Calculated properties

Crystal; Space group; Theory; Remark; Result
Ag2MnPdCl6; R3; r²SCAN+U; -; total magnetic moment per formula unit 3.0 μ_B
GdZr6MoO16; C2; DFT-r2SCAN; the magnetic order is undecided; total magnetic moment 8.00 μB/formula unit